* CaSn5 (Immm): r²SCAN L* value 90, CIE 1976 a* coordinate 1, b* value -1, CIELAB chroma 1
* tetragonal CaScSn (P4/nmm): r²SCAN imaginary part of the dielectric constant due to interband transitions at 0.5 eV 8.0, imaginary part of the dielectric constant due to interband transitions at 0.75 eV 8.5, imaginary part of the dielectric constant due to interband transitions at 1 eV 12, imaginary part of the dielectric constant due to interband transitions at 1.25 eV 7.7, imaginary part of the dielectric constant due to interband transitions at 1.5 eV 12, imaginary part of the dielectric constant due to interband transitions at 2 eV 15
* monoclinic Sr2ScUS6 (P21/c): r²SCAN shortest Sc–S bond length 2.56 angstrom, shortest U–S bond length 2.60 angstrom, shortest Sr–S bond length 2.99 angstrom
* monoclinic Ba3Zn2In4 (C2/m): r²SCAN C44 27.8 GPa, C55 17.8 GPa, C66 24.6 GPa, C15 -6.1 GPa, C25 -0.4 GPa, C35 -8.5 GPa